Computed values

[MS2] C11b Cr2Al (I4/mmm), +1.6% biaxial strain in the (110) plane, other dimensions held: density of states within about 0.2 eV of the Fermi level = 0.702 states/eV per atom, mean Fermi velocity = 3.338 10⁵ m/s, energy relative to the unstrained cell = 8.765 meV/atom, mean in-plane stress, positive in tension = 6.976 GPa
[r2SCAN+SOC] Cu₂Al (P4/nmm): density of states within about 0.2 eV of the Fermi level = 0.359 states/eV per atom